Computed values

[DFT-PBE] Tb5Co2Al (No. 140): cell volume = 758.7 Å³, number of atoms in the cell = 32, volume per atom = 23.71 Å³
[r2SCAN+rVV10] C14H12N2O4 (P-1): cell volume (Z = 1) = 288.9 Å³
[DFT-r2SCAN] Ca2Rh5GeSi2 (No. 127): cell volume (20 atoms) = 316.0 Å³, volume per atom = 15.80 Å³
[MS-PBEl] Sr2MgZn (Cmmm): cell volume = 274.3 Å³, number of formula units Z = 2
[DFT-PBEsol] Pb2SnNb3O9 (Cmmm): cell volume = 393.2 Å³, number of atoms in the cell = 30
[DFT-r2SCAN] Rh2PdIn3Ge4 (No. 139): cell volume (40 atoms) = 736.8 Å³
[DFT-r2SCAN] KNb8O14 (No. 12): cell volume (138 atoms) = 1697 Å³
[DFT-PBE] PdNi3Ge2Si2 (No. 6): cell volume (8 atoms) = 109.9 Å³
[DFT-PBEsol] ZnCd2HgSe4 (No. 8): cell volume = 428.2 Å³, number of atoms in the cell = 16
[r2SCANh] Lu2CdO4 (No. 227): cell volume = 815.9 Å³, number of formula units Z = 8, volume per atom = 14.57 Å³
[PBEsol+D3] Mg2Ge2PAs3 (No. 5): cell volume = 381.9 Å³, number of formula units Z = 2, volume per atom = 23.87 Å³
[PET-MAD-S 1.6 (machine-learned potential)] Cu2ZnO4 (No. 88): cell volume = 270.9 Å³, number of atoms in the cell = 28